First-principles data

| Formula | Symmetry | Functional | Result |
|---|---|---|---|
| LiCmCl$_{4}$ | I4$_{1}$/a, tetragonal | r2SCAN | electron density of states mass 34 m_e; effective density of conduction states at 300 K 4.9e+21 per cm³; distance to the next conduction band of its spin 0.00 eV; distance to the conduction bottom of the other spin 1.23 eV; hole mass 3.6 m_e; hole density of states mass 4.7 m_e |
| Li$_{2}$CoSn$_{3}$O$_{8}$ | R$\bar{3}$m, rhombohedral | r²SCAN+U | electron density of states mass 0.38 m_e; effective density of conduction states at 300 K 5.9e+18 per cm³; distance to the next conduction band of its spin 1.26 eV; hole mass 16 m_e; hole density of states mass 13 m_e; effective density of valence states at 300 K 1.2e+21 per cm³ |
| Cs5AsS4Br2 | Amm2 | r²SCAN+rVV10 | electron density of states mass 2.1 m_e; effective density of conduction states at 300 K 7.8e+19 per cm³; distance to the next conduction band 1.56 eV; hole mass 3.7 m_e; hole density of states mass 9.9 m_e; effective density of valence states at 300 K 7.8e+20 per cm³ |
| Na2MnSiO4(CO3) | P21/m | r²SCAN+U | electron density of states mass 26 m_e; effective density of conduction states at 300 K 3.3e+21 per cm³; distance to the next conduction band of its spin 0.02 eV; hole mass 4.1 m_e; hole density of states mass 7.4 m_e; effective density of valence states at 300 K 5.1e+20 per cm³ |